Compound, Symmetry, Case, Theory, "Directionally averaged lattice thermal conductivity κl at 300 K for a monoisotopic composition (Peierls–Boltzmann equation, r2SCAN) [W m⁻¹ K⁻¹]", "Γ_4ph/Γ_total of heat-carrying phonons at 300 K (r2SCAN, BTE) [%]", "Phonon mean-free-path at a normalised accumulated thermal conductivity of 0.5 at 300 K (Peierls–Boltzmann equation, r²SCAN) [nm]"
Sr3Nb4O8Te, "P21/m, #11", temperature: 300, r²SCAN, 8.31, 5.3, 20.3